DFT results

Within r²SCAN+rVV10, CuSnOS (space group P4/nmm) (remark: elastically unstable) is found to have an elastic constant (C11) of 95.2 GPa, an elastic constant (C12) of 81.0 GPa, an elastic constant (C13) of 6.0 GPa, an elastic constant (C33) of 26.0 GPa, an elastic constant (C44) of -4.9 GPa and an elastic constant (C66) of 46.3 GPa.

Cu₇GaAl₄ (space group P1̄) was studied in r2SCAN, where its elastic constant (C11) equals 228 GPa, its elastic constant (C12) equals 86.6 GPa, its elastic constant (C13) equals 90.3 GPa, its elastic constant (C22) equals 245 GPa, its elastic constant (C23) equals 76.7 GPa and its elastic constant (C33) equals 262 GPa.

Within r²SCAN+U+rVV10, W₄PCl₁₁ (space group P1) is found to have an elastic constant (C45) of -10.3 GPa, an elastic constant (C46) of -0.5 GPa and an elastic constant (C56) of -1.3 GPa.

Within r2SCAN, TaAs2 (space group C2/m) is found to have an elastic constant (C11) of 345 GPa, an elastic constant (C12) of 60.1 GPa, an elastic constant (C13) of 71.7 GPa, an elastic constant (C22) of 242 GPa, an elastic constant (C23) of 85.3 GPa and an elastic constant (C33) of 285 GPa.

GeNb₂O₆ (space group Cc) was studied in r2SCAN, where its elastic constant (C44) equals 82.4 GPa, its elastic constant (C55) equals 53.5 GPa, its elastic constant (C66) equals 57.5 GPa, its elastic constant (C15) equals 14.0 GPa, its elastic constant (C25) equals 8.5 GPa and its elastic constant (C35) equals 19.3 GPa.

Within r²SCAN+rVV10, elpasolite Cs₂NaErCl₆ is found to have an elastic constant (C11) of 51.9 GPa, an elastic constant (C12) of 11.8 GPa and an elastic constant (C44) of 11.9 GPa.

Within r2SCAN, Y₃Al₂Si₂ (space group Immm) is found to have an elastic constant (C11) of 185 GPa, an elastic constant (C12) of 57.6 GPa, an elastic constant (C13) of 39.7 GPa, an elastic constant (C22) of 115 GPa, an elastic constant (C23) of 40.4 GPa and an elastic constant (C33) of 185 GPa.

Within r²SCAN+rVV10, CeNI (space group P4/nmm) is found to have an elastic constant (C11) of 138 GPa, an elastic constant (C12) of 33.4 GPa, an elastic constant (C13) of 16.0 GPa, an elastic constant (C33) of 30.3 GPa, an elastic constant (C44) of 14.1 GPa and an elastic constant (C66) of 58.8 GPa.

Within r2SCAN, Sr₂Ag₇Al₃ (space group P2/m) is found to have an elastic constant (C44) of 31.5 GPa, an elastic constant (C55) of 28.6 GPa, an elastic constant (C66) of 33.0 GPa, an elastic constant (C15) of 0.0 GPa, an elastic constant (C25) of 1.0 GPa and an elastic constant (C35) of 4.2 GPa.

Within r2SCAN, BaTh(PO₄)₂ (space group C2/c) is found to have an elastic constant (C44) of 52.5 GPa, an elastic constant (C55) of 20.7 GPa, an elastic constant (C66) of 15.1 GPa, an elastic constant (C15) of 8.5 GPa, an elastic constant (C25) of 0.7 GPa and an elastic constant (C35) of -9.5 GPa.

V₃O₅F (space group Pmn2₁) was studied in r²SCAN+U, where its elastic constant (C11) equals 363 GPa, its elastic constant (C12) equals 145 GPa, its elastic constant (C13) equals 146 GPa, its elastic constant (C22) equals 240 GPa, its elastic constant (C23) equals 143 GPa and its elastic constant (C33) equals 248 GPa.

Mn2Pd5Pt2 (space group P-1) was studied in r2SCAN, where its elastic constant (C11) equals 279 GPa, its elastic constant (C12) equals 117 GPa, its elastic constant (C13) equals 140 GPa, its elastic constant (C22) equals 283 GPa, its elastic constant (C23) equals 130 GPa and its elastic constant (C33) equals 270 GPa.

Within r2SCAN, Ca₂ScAlSe₅ (space group Cmc2₁) is found to have an elastic constant (C11) of 111 GPa, an elastic constant (C12) of 26.0 GPa, an elastic constant (C13) of 20.9 GPa, an elastic constant (C22) of 74.2 GPa, an elastic constant (C23) of 39.3 GPa and an elastic constant (C33) of 55.6 GPa.

Sc₅Mg₄Zr (space group P4/mmm) was studied in r2SCAN, where its elastic constant (C11) equals 90.4 GPa, its elastic constant (C12) equals 27.3 GPa, its elastic constant (C13) equals 51.3 GPa, its elastic constant (C33) equals 55.2 GPa, its elastic constant (C44) equals 62.9 GPa and its elastic constant (C66) equals 33.2 GPa.

TaMo15 (space group Pm-3m) was studied in r2SCAN, where its elastic constant (C11) equals 485 GPa, its elastic constant (C12) equals 160 GPa and its elastic constant (C44) equals 103 GPa.

Within r2SCAN, YV2Ge2 (space group I4/mmm) is found to have an elastic constant (C11) of 125 GPa, an elastic constant (C12) of 95.6 GPa, an elastic constant (C13) of 65.0 GPa, an elastic constant (C33) of 246 GPa, an elastic constant (C44) of 90.6 GPa and an elastic constant (C66) of 88.7 GPa.

CoAsP (space group P21) was studied in r2SCAN, where its elastic constant (C44) equals 113 GPa, its elastic constant (C55) equals 93.1 GPa, its elastic constant (C66) equals 140 GPa, its elastic constant (C15) equals 21.8 GPa, its elastic constant (C25) equals -8.9 GPa and its elastic constant (C35) equals -52.0 GPa.

Within r2SCAN, Bi₇Ir₃O₁₈ (space group Cm) is found to have an elastic constant (C46) of 5.1 GPa.

LaMg₃Ni (space group P2₁/m) was studied in r2SCAN, where its elastic constant (C44) equals 11.0 GPa, its elastic constant (C55) equals 18.6 GPa, its elastic constant (C66) equals 25.2 GPa, its elastic constant (C15) equals 6.7 GPa, its elastic constant (C25) equals 0.2 GPa and its elastic constant (C35) equals -5.0 GPa.

MgAl₂Te₂Se₂ (space group C2) was studied in r²SCAN+rVV10, where its elastic constant (C44) equals 29.5 GPa, its elastic constant (C55) equals 14.8 GPa, its elastic constant (C66) equals 27.9 GPa, its elastic constant (C15) equals -2.4 GPa, its elastic constant (C25) equals -0.6 GPa and its elastic constant (C35) equals 1.3 GPa.

Within r2SCAN, La4Ni3Pt (space group Pmm2) is found to have an elastic constant (C11) of 91.8 GPa, an elastic constant (C12) of 52.6 GPa, an elastic constant (C13) of 52.4 GPa, an elastic constant (C22) of 86.8 GPa, an elastic constant (C23) of 63.1 GPa and an elastic constant (C33) of 65.9 GPa.

In₂S₃ (diindium trisulfide) (space group Cmc2₁) was studied in r²SCAN+rVV10 and r²SCAN, where its elastic constant (C44) equals 3.2 GPa, its elastic constant (C55) equals 25.5 GPa and its elastic constant (C66) equals 16.3 GPa.

C₉H₉NO₄ (space group P1̄) was studied in r²SCAN+rVV10, where its elastic constant (C24) equals -1.3 GPa, its elastic constant (C25) equals -2.6 GPa, its elastic constant (C26) equals 4.7 GPa, its elastic constant (C34) equals -2.1 GPa, its elastic constant (C35) equals 1.9 GPa and its elastic constant (C36) equals -0.8 GPa.

TaFeRuGa (space group F4̄3m) was studied in r2SCAN, where its elastic constant (C11) equals 413 GPa, its elastic constant (C12) equals 169 GPa and its elastic constant (C44) equals 141 GPa.